Calculated properties

formula  symmetry  method  result
P₄TaV  Pmc2₁, no. 26  r2SCAN meta-GGA  cell volume V 182.5 Å³; number of formula units Z 2
CuLu₃O₆  P1̄, no. 2  MACE-MPA-0 (machine-learned potential)  cell volume V (10 atoms) 123.5 Å³; volume per atom 12.35 Å³
CrB-type BTi  -  r2SCAN meta-GGA  cell volume V 84.64 Å³; number of atoms in the cell 8; volume per atom 10.58 Å³
Cu₅Gd  P6/mmm, no. 191  SevenNet-0 (machine-learned potential)  cell volume V 90.77 Å³; number of formula units Z 1; volume per atom 15.13 Å³
Fe₂O₄Zn  Fd3̄m, no. 227  DFT (PBEsol)  cell volume V 524.7 Å³; number of formula units Z 8
YRh2  Fd-3m  r2SCAN meta-GGA  cell volume V (Z = 8) 421.7 Å³
BiLiMo₆O₂₄Sc₂  P2₁, no. 4  r2SCAN meta-GGA  cell volume V 1174 Å³; number of formula units Z 2
HgZn3S2Se2  Amm2  WC  cell volume V 366.0 Å³; number of atoms in the cell 16; volume per atom 22.88 Å³